We ran HSE on NbCoNiAl (F-43m, No. 216) (remark: doubtful) and found that its conventional cell volume (Z = 4) is 214.3 Å³.